Computed values

With DFT (r2SCAN), we obtain for trigonal CeYCu2Si2 (space group #164) a principal EFG component V_zz at the Si site of -0.04 ×10²¹ V/m² and an asymmetry parameter of the electric field gradient at Si of 0.00. Calculations on La2CuSiN (space group P21/m) with DFT (r2SCAN) yield a principal EFG component V_zz at the N site of 0.67 ×10²¹ V/m², an asymmetry parameter of the electric field gradient at N of 0.24, a magnitude of e²qQ/h at the N site of 0.333 MHz and a maximum nitrogen nuclear quadrupole resonance (NQR) frequency of 0.270 MHz. Calculations on tetragonal Sc2WIr5B2 (space group #127) with DFT (r2SCAN) yield a principal EFG component V_zz at the Sc site of 1.18 ×10²¹ V/m², an asymmetry parameter of the electric field gradient at Sc of 0.16, a magnitude of e²qQ/h at the Sc site of 6.28 MHz, a maximum scandium nuclear quadrupole resonance (NQR) frequency of 1.34 MHz, a principal EFG component V_zz at the W site of 4.08 ×10²¹ V/m² and an asymmetry parameter of the electric field gradient at W of 0.00. With r2SCAN+U, we obtain for monoclinic Ba2CuZnCr2F14 (space group #15) a principal EFG component V_zz at the Ba site of -4.44 ×10²¹ V/m², an asymmetry parameter of the electric field gradient at Ba of 0.42, a magnitude of e²qQ/h at the Ba site of 25.3 MHz, a maximum barium nuclear quadrupole resonance (NQR) frequency of 13.0 MHz, a principal EFG component V_zz at the Cu site of -23.4 ×10²¹ V/m² and an asymmetry parameter of the electric field gradient at Cu of 0.40. Calculations on orthorhombic NiCmO3 (space group #62) with r2SCAN+U yield a principal EFG component V_zz at the Ni site of 0.49 ×10²¹ V/m², an asymmetry parameter of the electric field gradient at Ni of 0.87, a magnitude of e²qQ/h at the Ni site of 1.93 MHz and a maximum nickel nuclear quadrupole resonance (NQR) frequency of 1.08 MHz. Calculations on monoclinic Ba2Ir2Ge2B (space group #12) with DFT (r2SCAN) yield a principal EFG component V_zz at the Ba site of 6.57 ×10²¹ V/m², an asymmetry parameter of the electric field gradient at Ba of 0.57, a magnitude of e²qQ/h at the Ba site of 37.5 MHz, a maximum barium nuclear quadrupole resonance (NQR) frequency of 19.7 MHz, a principal EFG component V_zz at the Ge site of 8.97 ×10²¹ V/m² and an asymmetry parameter of the electric field gradient at Ge of 0.29. With DFT (r2SCAN), we obtain for tetragonal SrPt2SnSb (space group #129) a principal EFG component V_zz at the Sr site of 0.96 ×10²¹ V/m², an asymmetry parameter of the electric field gradient at Sr of 0.00, a magnitude of e²qQ/h at the Sr site of 7.08 MHz, a maximum strontium nuclear quadrupole resonance (NQR) frequency of 1.18 MHz, a principal EFG component V_zz at the Sn site of -9.87 ×10²¹ V/m² and an asymmetry parameter of the electric field gradient at Sn of 0.00. Calculations on monoclinic Y6C2O (space group #12) with r2SCAN+rVV10 yield a principal EFG component V_zz at the C site of 0.59 ×10²¹ V/m², an asymmetry parameter of the electric field gradient at C of 0.65, a principal EFG component V_zz at the O site of -1.18 ×10²¹ V/m², an asymmetry parameter of the electric field gradient at O of 0.14, a magnitude of e²qQ/h at the O site of 0.727 MHz and a maximum oxygen nuclear quadrupole resonance (NQR) frequency of 0.217 MHz. Calculations on triclinic C26H40FeN2O2 (space group #2) with r2SCAN+rVV10 yield a principal EFG component V_zz at the O site of -14.8 ×10²¹ V/m², an asymmetry parameter of the electric field gradient at O of 0.29, a magnitude of e²qQ/h at the O site of 9.13 MHz and a maximum oxygen nuclear quadrupole resonance (NQR) frequency of 2.70 MHz. With r2SCAN+rVV10, we obtain for orthorhombic SrAgPaS4 (space group #74) a principal EFG component V_zz at the Pa site of 39.7 ×10²¹ V/m² and an asymmetry parameter of the electric field gradient at Pa of 0.33. With r2SCAN+U, we obtain for tetragonal VMo2O6 (space group #136) a principal EFG component V_zz at the V site of 3.91 ×10²¹ V/m², an asymmetry parameter of the electric field gradient at V of 0.25, a magnitude of e²qQ/h at the V site of 4.92 MHz, a maximum vanadium nuclear quadrupole resonance (NQR) frequency of 1.05 MHz, a principal EFG component V_zz at the Mo site of 11.2 ×10²¹ V/m² and an asymmetry parameter of the electric field gradient at Mo of 0.84. With r2SCAN+rVV10, we obtain for monoclinic C10H10Cl2N2S2Zn (space group #15) a principal EFG component V_zz at the N site of 2.80 ×10²¹ V/m², an asymmetry parameter of the electric field gradient at N of 0.94, a magnitude of e²qQ/h at the N site of 1.38 MHz, a maximum nitrogen nuclear quadrupole resonance (NQR) frequency of 1.36 MHz, a principal EFG component V_zz at the Zn site of -0.58 ×10²¹ V/m² and an asymmetry parameter of the electric field gradient at Zn of 0.06.